First-principles data

- DyLi3 in Fm-3m, No. 225: DFT-PBEsol (remark: doubtful: the run may have ended in a false, metastable or unconverged electronic or spin state) energy of formation 0.3 eV/atom
- O3SeTl2 in C2/m, No. 12: r²SCAN+rVV10 energy of formation -0.9 eV/atom
- S7SeSn3Zr in P3m1, No. 156: rVV10 energy of formation -0.8 eV/atom
- O6OsRb5 in C2/m, No. 12: DFT-r2SCAN energy of formation -1.5 eV/atom
- Co4In in I4/m, No. 87: DFT-r2SCAN energy of formation 0.2 eV/atom
- Hf2InC MAX phase in P63/mmc: SevenNet-0 (machine-learned potential) energy of formation -0.7 eV/atom
- ordered Cu2OsTa0.75Nb0.25O6 in R-3, No. 148: r²SCAN+U energy of formation -1.6 eV/atom
- fergusonite O4TaTb: DFT-r2SCAN energy of formation -3.6 eV/atom
- Zr3N4 in P63/m: DFT-r2SCAN energy of formation -1.6 eV/atom
- Sn6GeSi5 in P3m1: DFT-r2SCAN energy of formation 0.2 eV/atom
- Cs2O7Pb2Ti2 in P-3m1, No. 164: DFT-r2SCAN energy of formation -2.4 eV/atom
- I8Rb2Sr3 in R-3m, No. 166: DFT-r2SCAN energy of formation -1.9 eV/atom